First-principles data

[the Bethe-Salpeter equation for an X-ray absorption spectrum (on r2SCAN's bands)] rhombohedral MgCN2 (magnesium cyanamide) [R-3m]: cross-section at the first peak of the C K edge by the Bethe-Salpeter equation = 14.5 Mb